Simulation summary

| compound | space group | functional | result |
|---|---|---|---|
| orthorhombic AlY | Cmcm, No. 63 | r2SCAN meta-GGA | imaginary part of the interband dielectric function at 0.5 eV 47; imaginary part of the interband dielectric function at 0.75 eV 42; imaginary part of the interband dielectric function at 1 eV 39; imaginary part of the interband dielectric function at 1.25 eV 32; imaginary part of the interband dielectric function at 1.5 eV 31; imaginary part of the interband dielectric function at 2 eV 19 |
| cubic FeSi (100)/tetragonal SnO₂ (100) interface | - | r2SCAN+rVV10 | work per unit area to separate the interface into two free surfaces 2.10 J m⁻²; shortest interfacial contact distance 1.65 Å; potential step due to the interface dipole -1.45 eV |